First-principles data

RuAl (110) grown on MoO3 (100) by r²SCAN+rVV10 => minimum interfacial distance 1.81 Å, interfacial dipole -1.75 eV